Calculations on clinoenstatite-type MgGeO3 with r2SCAN yield a lattice dilation term of the bandgap temperature coefficient at 300 K of -0.10 meV/K, a thermal-expansion term of the zero-point band-gap renormalisation of -41 meV and a thermal expansion contribution to the band gap renormalization at 300 K (including zero-point expansion) of -56 meV.
Calculations on Y6MoO12 (R-3) with r2SCAN yield a (∂Eg/∂T)_V at 300 K of -1.01 meV/K, a zero-point vibrational correction to the bandgap without lattice expansion of -862 meV and a constant-volume vibrational band-gap renormalisation at 300 K of -1045 meV.
Calculations on chalcopyrite ZnSnP2 with r2SCAN yield a (∂Eg/∂T)_V at 300 K of -0.29 meV/K, a zero-point vibrational correction to the bandgap without lattice expansion of -50 meV and a constant-volume vibrational band-gap renormalisation at 300 K of -110 meV.
Calculations on CdGaON (Pca21) with r2SCAN yield a temperature derivative of the energy gap at 300 K of -0.37 meV/K, a zero-point renormalization of the band gap of -179 meV, a band gap renormalization at 300 K of -243 meV, a thermal shift of the energy gap on going from 0 to 300 K of -64 meV and an average ion-clamped dielectric constant of 5.70.